orthorhombic TiS5 (Cmcm)
functional: r2SCAN+rVV10
minimum interatomic separation between neighbouring layers: 3.70 Å

monoclinic MnHfSe4 (P2/m)
functional: r2SCAN+rVV10
minimum interatomic separation between neighbouring layers: 3.68 Å